Calculated properties

CrNi4 in I4/m, with the lattice vectors of WNi4 by MACE-MPA-0 (machine-learned potential) (remark: without LO-TO splitting) => maximum zone-center phonon frequency (no LO-TO splitting) 211 cm⁻¹
AlAu3 in Pm-3m by r2SCAN meta-GGA (remark: without LO-TO splitting) => maximum zone-center phonon frequency (no LO-TO splitting) 159 cm⁻¹